1. amorphous Zr55Si36Hf9 oxide: r2SCAN+rVV10 (remark: a learned potential made the glass) density (d) 4.667 g cm⁻³, Young's modulus of elasticity 101.574 GPa, average cation coordination 5.505, mean bond length ⟨d⟩ 1.998 Å, formation energy per atom -3.368 eV atom⁻¹
2. InBiOTe (Cmme), pressurized to 1.5 GPa: HSE06 lowest zone-center optical phonon frequency (negative if imaginary) -85.02 cm^-1